Computed values

Crystal  Symmetry  Method  Result
orthorhombic LiTl2MnCl5  Cmc21  r2SCAN+U+rVV10  hole mass (along c) 1.1 m_e; hole mass (along a) 1.1 m_e; hole mass (along b) 8.4 m_e
ZnNiAlO4  C2/c  r2SCAN+U  hole mass (at 13° from the normal to the ab plane) 1.1 m_e; hole mass (at 13° from a) 2.9 m_e; hole mass (along b) 3.4 m_e
triclinic LiBr7  P-1  r2SCAN+rVV10  hole mass (at 3° from b) 2.1 m_e; hole mass (at 10° from the normal to the ab plane) 18 m_e
RbSrMnCl5  C2/c  r2SCAN+U+rVV10  hole mass (at 11° from the normal to the bc plane) 1.9 m_e; hole mass (along b) 5.0 m_e; hole mass (at 11° from c) 5.9 m_e
monoclinic Mg2ScNbN4  P2/m  r2SCAN meta-GGA  hole mass (along b) 0.42 m_e; hole mass (at 4° from c) 0.53 m_e; hole mass (at 4° from the normal to the bc plane) 1.9 m_e
tetragonal BiGaO3  P4mm  r2SCAN meta-GGA  hole mass (in the ab plane) 0.55 m_e; hole mass (along c) 4.3 m_e
trigonal Ba3MnRu2O9  P-3m1  r2SCAN+U  hole mass (in the ab plane) 2.9 m_e
trigonal CsNaAsH  P3m1  r2SCAN+rVV10  hole mass (in the ab plane) 1.5 m_e; hole mass (along c) 5.4 m_e
trigonal CuScTe2  P3m1  r2SCAN+rVV10  hole mass (in the ab plane) 0.70 m_e; hole mass (along c) 0.19 m_e
AlTaW2O8  P2/c  r2SCAN+U  hole mass (along c) 4.8 m_e; hole mass (normal to the bc plane) 11 m_e; hole mass (along b) 18 m_e
monoclinic CaMgMnO4F  C2/c  r2SCAN+U  hole mass (along b) 3.8 m_e; hole mass (at 12° from c) 4.6 m_e; hole mass (at 12° from the normal to the bc plane) 11 m_e
monoclinic FeICl5  C2/c  r2SCAN+U+rVV10  hole mass (along b) 1.6 m_e; hole mass (at 18° from [101]) 1.7 m_e; hole mass (at 23° from [10−1]) 4.9 m_e